Simulation summary

| formula | symmetry | case | method | remark | result | expt. |
|---|---|---|---|---|---|---|
| copper aluminum ditelluride | Pm | n-type conduction | HSE06 + spin-orbit coupling | - | maximum PF/τ at 300 K with a Seebeck coefficient of at least 100 μV/K in magnitude 5.7 ×10¹⁰ W/(m K² s); maximum PF/τ at 600 K with a Seebeck coefficient of at least 100 μV/K in magnitude 24 ×10¹⁰ W/(m K² s) | - |
| V₆CoSn | Pm3̄ | - | r2SCAN | - | EFG Vzz (V) 3.10 ×10²¹ V/m²; EFG asymmetry (V) 0.92; magnitude of CQ(V) 3.89 MHz; highest NQR transition frequency for V 0.759 MHz; EFG Vzz (Co) 1.23 ×10²¹ V/m²; EFG asymmetry (Co) 0.31 | - |
| fluorite thoria | - | [111] axis strained uniaxially by -1.5% | r2SCAN | - | a-axis length 5.594 angstrom; ρ 10.02 g/cm³; avg. NN distance rNN 2.396 angstrom; shortest Th–neighbor distance in the first coordination shell 2.396 angstrom; maximum distance from Th to its first-shell neighbors 2.431 angstrom; mean lateral strain ε_lat 0.509 % | unstrained ThO2 (fcc, Fm-3m): a = 5.595 Å; unstrained ThO2 (thorianite, cubic, Fm-3m): density 9.86 g/cm³ |
| B1 cesium hydride | - | - | revPBE | - | stiffness matrix element C33 15.7 GPa; stiffness matrix element C44 5.9 GPa; stiffness matrix element C66 5.9 GPa | - |
| diamond cubic silicon | Fd3̄m | complex formed by a lattice vacancy and interstitial Li (v_Si–Liᵢ) | HSE06 | the atom fills the vacancy | binding energy of the complex ((v_Si-Liᵢ) (q = 0) formed from v_Si (q = -1) + Liᵢ (q = +1), isolated defects minus complex) 1.05 eV | - |
| γ-bismuth triborate | - | calculated at 300 K | r2SCAN | - | frequency below which phonons contribute 50% of κL in 100 nm grains 183 1/cm; frequency below which phonons contribute 90% of κL in 100 nm grains 621 1/cm | - |
| Ca₂LaNi₄In₂ | C2/m | - | r2SCAN | - | D(EF) 0.61 per eV per atom | - |
| Sr2ScWO6 | P21/c | - | r2SCAN+U | - | ρ 6.40 g/cm³ | - |